Calculated properties

[rev-vdW-DF2] GaAl6BN8 [P3m1]: hole mass (harmonic mean over directions) = 0.752 m_e
[r²SCAN] ScTi4Rh5 [P4/mmm]: energy of formation = -0.84 eV per atom
[r2SCAN+rVV10] ZnAgBa₄ [P4/mmm]: density = 4.69 g/cm³
[r²SCAN] SnAu₅Sr₆ [Immm]: unscreened plasma energy of free electrons = 3.66 eV, least unscreened plasma energy over polarisations = 3.29 eV, lowest plasmon = 9.80 eV, plasmonic quality −ε1/ε2 at 633 nm = 1.2, sunlight absorbed by an opaque piece = 39 %, daylight through a 10 nm film = 60 %
[r²SCAN] Ga₄B₆O₁₅ [R3] (remark: signs depend on the cell's orientation): piezoelectric strain coefficient (d11) = 0.1 pC/N, piezoelectric strain coefficient (d14) = 0.4 pC/N, piezoelectric strain coefficient (d15) = 0.1 pC/N, piezoelectric strain coefficient (d22) = -2.2 pC/N, piezoelectric strain coefficient (d31) = -0.3 pC/N, piezoelectric strain coefficient (d33) = 0.1 pC/N
[r2SCAN+rVV10] Hf₃CBi₂ [Immm]: energy of formation = -0.51 eV per atom
[r²SCAN] Ag₂AsS₂ [Pc]: energy of formation = -0.16 eV per atom
[r²SCAN] Nb₂SnCa₃O₉ [P3̄m1]: energy of formation = -2.72 eV per atom
[r²SCAN] LaPS [Pnma]: interband ε2 (0.5 eV) = 11, interband ε2 (0.75 eV) = 6.9, interband ε2 (1 eV) = 5.2, interband ε2 (1.25 eV) = 5.4, interband ε2 (1.5 eV) = 4.6, interband ε2 (2 eV) = 4.8
[r²SCAN] TiCu3Al2 [P63/mmc]: computed band gap = 0.00 eV
[HSE] OsLaGe₃(100) [I4mm], 17.7 Å thick layer: work function = 4.18 eV
[r²SCAN] In₃AuSr [I4mm]: volume = 26.4 Å³ per atom